{"formula": "pyrite-type MnS2", "xc": "HSE06+D3", "remark": "D3 may have made this false", "elastic stiffness c33 [GPa]": 138, "elastic stiffness c44 [GPa]": 37.1, "elastic stiffness c66 [GPa]": 37.1}